r2SCAN run on S₆Sn₂V₃ in R3̄ finished: volume of the unit cell (hexagonal axes) = 665.3 Å³, number of atoms in the cell = 33
PET-MAD-S 1.6 (machine-learned potential) run on Ga₄P₄SZn in R3m finished: volume of the unit cell (hexagonal axes) = 604.1 Å³, number of formula units Z = 3
MS2 run on ErBiW2O9 in Pnma finished: volume of the unit cell = 701.0 Å³, number of atoms in the cell = 52
r2SCAN run on Au₈HfZn₂ in C2/m finished: volume of the unit cell = 376.0 Å³, number of formula units Z = 2